Calculated properties

a calculation of effective masses (r2SCAN on HSE06's structure, without spin-orbit coupling) predicts that RbSbO2 (C2/c, monoclinic) has a ⟨mh*⟩ (r²SCAN) of 3.11 m₀, an electron density-of-states effective mass of 1.53 m₀, a minimum directional electron effective mass of 0.69 m₀, a m*e along the heaviest axis of 2.70 m₀, a CB to CB+1 separation ΔE at the CBM k-point of 1.46 eV and a DOS effective mass md* for holes of 7.70 m₀.

a calculation of effective masses (r2SCAN on HSE06's structure, without spin-orbit coupling) gives CsLaO2 (P6_3/mmc, hexagonal) a ⟨mh*⟩ (r²SCAN) of 2.67 m₀, an electron density-of-states effective mass of 1.31 m₀, a minimum directional electron effective mass of 0.50 m₀, a m*e along the heaviest axis of 0.74 m₀, a CB to CB+1 separation ΔE at the CBM k-point of 0.70 eV and a DOS effective mass md* for holes of 4.19 m₀.

a calculation of effective masses (r2SCAN on HSE06's structure, without spin-orbit coupling) predicts that Y2Bi4O9 (C222, orthorhombic) has a ⟨mh*⟩ (r²SCAN) of 2.60 m₀, an electron density-of-states effective mass of 0.38 m₀, a minimum directional electron effective mass of 0.29 m₀, a m*e along the heaviest axis of 0.67 m₀, a CB to CB+1 separation ΔE at the CBM k-point of 1.74 eV and a DOS effective mass md* for holes of 4.17 m₀.